Simulation summary

Crystal; Space group; Method; Remark; Total spin moment per formula unit [μB]
NiO2; Pnnm; r2SCAN meta-GGA; -; 0.00
monoclinic CuF2; P21/c; DFT-LDA; not the ground state; 0.94
CaMg3Cd2Bi2Sb2; P2/m; r2SCAN meta-GGA; -; 0.00
Cs7(CN)Br6; R3; r2SCAN meta-GGA; -; 0.00
Lu2O2IBr; P2/m; HSEsol; -; 0.00
VBr3; R-3c; r²SCAN+U; -; 2.0
BaN6; P63/m; DFT (PBEsol); -; 0.00
Mg2Cd2Te3Se; C2; r²SCAN+rVV10; -; 0.00